DFT results

monoclinic rubidium iron hafnium fluoride Rb2Fe3HfF12 in #12 by PBE+U -> cell volume (36 atoms) 643.7 Å³
monoclinic Al2 As5 Ga2 In3 N2 in #8 by DFT-PBEsol -> cell volume (Z = 2) 582.5 Å³
monoclinic bismuth cobalt fluoride BiCo2F9 in #5 by r²SCAN+U -> unit cell volume (Z = 2) 329.5 Å³
orthorhombic B3 C5 Sc2 in #26 by DFT-PBE -> volume of the conventional unit cell 181.4 Å³, number of atoms in the cell 20